trigonal NdScNpO₆ (P-31c) by DFT (r2SCAN) => sizes of spin moments without 4f moments (with spin-orbit coupling, Np) 0.96 μB, net spin moment without 4f moments (with spin-orbit coupling) 0.94 μB per formula unit
cubic Rb₂PmPuO₆ (Fm-3m) by DFT (r2SCAN) => sizes of spin moments without 4f moments (with spin-orbit coupling, Pu) 1.12 μB